Calculated properties

With GGA-PBEsol, we obtain for Ge1 N2 O1 Si1 in No. 8 a cell volume (Z = 2) of 126.4 Å³.
With r²SCAN, we obtain for La2 Ni4 P3 Pd1 in No. 115 a cell volume of 157.6 Å³ and a number of atoms in the cell of 10.
Calculations on Hf2CN in R-3m with MACE-MPA-0 (machine-learned potential) yield a cell volume (hexagonal axes, 24 atoms) of 290.2 Å³.
With PET-OMAD-S (machine-learned potential), we obtain for As1 Be1 Cs4 P1 in No. 160 a cell volume (hexagonal axes, 21 atoms) of 836.7 Å³.